Ca2CuZn2P3 (P6_3/mmc, No. 194); r2SCAN; field gradient Vzz (Ca) -0.32 ×10²¹ V/m²; field gradient's asymmetry (Ca) 0.00; quadrupole coupling size (Ca) 0.318 MHz; highest NQR line (Ca) 0.068 MHz; field gradient Vzz (Cu) 11.1 ×10²¹ V/m²; field gradient's asymmetry (Cu) 0.00
TiMo2Sn (Ama2, No. 40); r2SCAN; states at the Fermi level per eV per atom of its element (Ti 3d) 0.54; states at the Fermi level per eV per atom of its element (Mo 4d) 0.41; states at the Fermi level per eV per atom of its element (Sn 5s) 0.013; states at the Fermi level per eV per atom of its element (Sn 5p) 0.10
WMo2PtN (P4/mmm); r2SCAN; field gradient Vzz (N) -0.35 ×10²¹ V/m²; field gradient's asymmetry (N) 0.00; quadrupole coupling size (N) 0.174 MHz; highest NQR line (N) 0.131 MHz
CdCoPu2O8 (Cmmm, No. 65); r2SCAN+U; sizes of spin moments (with spin-orbit coupling, Co) 2.58 μB; sizes of spin moments (with spin-orbit coupling, Pu) 1.81 μB
SrPbGe2O6 (Fm-3m, No. 225), -0.75% uniaxial strain along [111]; LDA; energy relative to the unstrained cell 0.730 meV/atom; uniaxial stress, positive in tension -2.875 GPa
Sc2Nb2C3 (C2/m, No. 12); r2SCAN; field gradient Vzz (Sc) 2.14 ×10²¹ V/m²; field gradient's asymmetry (Sc) 0.15; quadrupole coupling size (Sc) 11.4 MHz; highest NQR line (Sc) 2.43 MHz; field gradient Vzz (Nb) -13.6 ×10²¹ V/m²; field gradient's asymmetry (Nb) 0.53
BaSr2I6 (C2/m, No. 12); r2SCAN + SOC; valence spin splitting 0.00 meV; valence spin splitting coefficient α 0.00 eV Å; conduction spin splitting 0.00 meV; conduction spin splitting coefficient α 0.00 eV Å
SrRuSn3 (I4mm, No. 107), on the lattice of SrNiSn3; r2SCAN; density of states within about 0.2 eV of the Fermi level 0.650 states/eV per atom
Sc3RhO6 (R-3), at 300 K; r2SCAN; median free path (heat carriers) 73 nm; median speed (heat carriers) 3.9 km/s; median lifetime (heat carriers) 17 ps
Mg3RhPt2In3 (P31m, No. 157), neutral Mg-on-In antisite (Mg_In), 54-atom cell, from the pure elements; SCAN+rVV10 (remark: doubtful: it includes the strain energy of another functional's geometry); formation energy -0.07 eV
Hf4ZnGaO2 (P-6m2, No. 187); SOGGA11; formation energy -1.11 eV/atom
BiP2O6F (P21/c); r2SCAN+rVV10; formation energy -2.27 eV/atom
ordered In0.8Al0.2P (R3m, No. 160); GFN1-xTB (tight binding); shear modulus (Hill average) 26.18 GPa; Young's modulus (Hill average) 69.55 GPa; elastic constant C11 105.5 GPa; elastic constant C12 51.69 GPa; elastic constant C13 44.15 GPa; elastic constant C33 117.6 GPa
Zr4Fe2Pt2SbAs3 (C2, No. 5); r2SCAN; lattice constant a 13.43 Å; lattice constant b 6.094 Å; lattice constant c 6.112 Å; density 9.024 g/cm³; mean distance to the nearest neighbour 2.558 Å; β of the conventional cell 116.8 °
CaMnIrGe2 (I-4m2, No. 119); r2SCAN; magnetic moment 0.00 μB/atom
Ca6Mg2O (Fm-3m, No. 225); r2SCAN; shear modulus 13.4 GPa; Young's modulus 35.0 GPa; Poisson ratio 0.30; density 1.89 g/cm³; hydrostatic bulk modulus 29.7 GPa; universal anisotropy index 5.7